{"compound": "AlLiRb2Cl6", "space_group": "Fm-3m", "method": "r²SCAN+rVV10", "convex hull distance ΔE_hull [meV/atom]": 0.0, "crystal binding energy relative to isolated atoms [eV per atom]": 3.64, "ρ_calc [g/cc]": 2.96}
{"compound": "YTlO3", "space_group": "R-3", "method": "r2SCAN meta-GGA", "convex hull distance ΔE_hull [meV/atom]": 52, "crystal binding energy relative to isolated atoms [eV per atom]": 5.22, "ρ_calc [g/cc]": 7.83, "energy of formation including the spin-orbit interaction [eV per atom]": -2.256}
{"compound": "Rb2In2B2P4O18H2", "space_group": "P-1", "method": "r2SCAN meta-GGA", "stiffness matrix element C24 [GPa]": -4.9, "stiffness matrix element C25 [GPa]": 2.6, "stiffness matrix element C26 [GPa]": -4.7, "stiffness matrix element C34 [GPa]": -15.8, "stiffness matrix element C35 [GPa]": 10.0, "stiffness matrix element C36 [GPa]": -11.7}
{"compound": "MnP2O8", "space_group": "C2/c", "method": "r²SCAN+U", "maximum spin moment within an atomic sphere [Bohr magnetons]": 2.54, "altermagnetic stabilisation energy, min E_other − min E_AM [meV per magnetic atom]": -3.0}